Calculated properties

formula, space group, case, theory, remark, result
CuPt2S4, "P2/m, no. 10", "Br-for-S substitution (BrS), site 2m at 0.25 0 0.76, in the growth that favours it most", r2SCAN with HSE06 band edges, -, formation energy with the Fermi level at midgap 1.18 eV
Ca2MgCu2, "C2/c, no. 15", (101) surface plane, r2SCAN, -, workfunction 3.2 eV
In2Ga2Al3As7, "Cm, no. 8", "Cd-for-Al substitution (CdAl) (site 3 of 3), 1 in 9", r2SCAN+D4+SOC, doubtful: it includes the strain energy of another functional's geometry, substitution energy E_sub 1.4 eV
Rb2KF3, "Immm, no. 71", -, r2SCAN, -, formation energy -2.9 eV atom⁻¹
Cu4SiP8, "I4_1/a, no. 88", "Se-for-P substitution (SeP), site 16f at 0.09 0.14 0.37", r2SCAN with HSE06 band edges, -, charge-state transition level (+1/0) referenced to the VBM 1.33 eV; charge-state transition level (+1/0) under the CBM 0.60 eV; charge-state transition level (0/-1) referenced to the VBM 1.55 eV; charge-state transition level (0/-1) under the CBM 0.37 eV
Ba2CdPuO6, P21/c, -, HSE06, -, calculated minimum direct band gap 2.74 eV
BaReH9, "P6_3/mmc, no. 194", holes in the valence band, HSE06+SOC, -, S at carrier concentration 1e+18 cm⁻³ and T = 600 K 568 uV/K; S at carrier concentration 1e+19 cm⁻³ and T = 600 K 372 uV/K; S at carrier concentration 1e+20 cm⁻³ and T = 600 K 198 uV/K; S at carrier concentration 1e+21 cm⁻³ and T = 600 K 94 uV/K
TaV2Sn, "P4/mmm, no. 123", -, r2SCAN, -, mean imaginary part of the interband dielectric function from 800 to 2500 nm 28
Al2AmSe4, "Cccm, no. 66", -, r2SCAN+rVV10, -, N_v at 300 K 6.4e+20 per cm³; splitting between the top valence band and the next same-spin band 0.00 eV; energy separation between the spin-up and spin-down valence-band maxima 2.21 eV
Ba3Fe2ScO9, P-3m1, -, HSE06, -, maximum absolute local magnetic moment on Fe (atomic-sphere integration) 3.33 μ_B; maximum absolute local magnetic moment on O (atomic-sphere integration) 0.11 μ_B
MgO, Fm-3m, N on O's site next to Sc on Mg's site, HSE06, -, "binding energy (positive if bound) for E_F = E_v + E_g/2 1.00 eV; binding energy (positive if bound) for n-type limit, E_F = E_c 0.73 eV; binding energy (positive if bound) for neutral defects 4.82 eV"
Ba3Y2Cu2PtO10, "C2/m, no. 12", at 600 K, r2SCAN, -, κ_ph ∥ a 1.9 W/(m·K); LTC along the b-axis 2.2 W/(m·K); lattice thermal conductivity along [001] 2.1 W/(m·K)